Computed values

[r2SCAN+rVV10] La4PdTe3 (lanthanum palladium telluride) [#65]: tellurium 5s occupation number per atom = 1.6, normalized first moment of the occupied Te 5s projected density of states about EF = -11.94 eV, tellurium 5p occupation number per atom = 4.4, normalized first moment of the occupied Te 5p projected density of states about EF = -3.71 eV
[r2SCAN+rVV10] ZnScInTe3 (zinc scandium indium telluride) [#62]: indium 5p occupation number per atom = 1.1, tellurium 5s occupation number per atom = 1.8, mean energy of the filled tellurium 5s states measured from the valence band edge = -11.26 eV, tellurium 5p occupation number per atom = 4.7, mean energy of the filled tellurium 5p states measured from the valence band edge = -2.69 eV
[r2SCAN+rVV10] Ba5GeSb2 [Pnma]: barium 5p occupation number per atom = 6.0, mean energy of the filled barium 5p states measured from the valence band edge = -13.66 eV, germanium 4s occupation number per atom = 1.7, mean energy of the filled germanium 4s states measured from the valence band edge = -6.75 eV, germanium 4p occupation number per atom = 4.3, mean energy of the filled germanium 4p states measured from the valence band edge = -0.52 eV
[r2SCAN+rVV10] In2Sn2Se5 (indium tin selenide) [#12]: indium 5s occupation number per atom = 1.0, mean energy of the filled indium 5s states measured from the valence band edge = -7.10 eV, indium 5p occupation number per atom = 1.6, tin 5s occupation number per atom = 1.8, mean energy of the filled tin 5s states measured from the valence band edge = -6.37 eV, tin 5p occupation number per atom = 1.8